Computed values

[r²SCAN+U] Ca2FeNpO6 (space group P-1): volume magnetization μ0M = 0.45 T
[r²SCAN+U] KPb2UCl8 (space group No. 10): volume magnetization μ0M = 0.087 T